DFT results

r2SCAN+SOC gives mobile electrons in O₃Te (space group Pnna) a S at carrier concentration 1e+18 cm⁻³ and T = 600 K of -480 uV/K, a S at carrier concentration 1e+19 cm⁻³ and T = 600 K of -286 uV/K and a S at carrier concentration 1e+20 cm⁻³ and T = 600 K of -116 uV/K.

HSE06+SOC gives mobile electrons in MgO₆PdY₂ (space group P2₁/c) a S at carrier concentration 1e+18 cm⁻³ and T = 600 K of -763 uV/K, a S at carrier concentration 1e+19 cm⁻³ and T = 600 K of -564 uV/K, a S at carrier concentration 1e+20 cm⁻³ and T = 600 K of -367 uV/K and a S at carrier concentration 1e+21 cm⁻³ and T = 600 K of -176 uV/K.